First-principles data

Q: What does r²SCAN give for DyZr3N2 (P2_1/c, no. 14)?
A: The unit-cell volume is 415.2 Å³ and the number of formula units Z is 4.